NbCrSi [P-62m] was studied in r²SCAN, where its unit cell volume equals 132.0 Å³ and its number of formula units Z equals 3.

Within r²SCAN, orthorhombic Cu2CdGeS4 [Aem2, orthorhombic] is found to have a unit cell volume of 635.3 Å³ and a number of formula units Z of 4.

Within r²SCAN, rhombohedral KNaPt5Cu2 [R-3m, rhombohedral] is found to have a unit cell volume (hexagonal axes) of 939.1 Å³ and a number of formula units Z of 6.

orthorhombic ZrRuGa [Imma, orthorhombic] was studied in PET-OMat-S (machine-learned potential), where its unit cell volume (Z = 4) equals 201.9 Å³ and its volume per atom equals 16.82 Å³.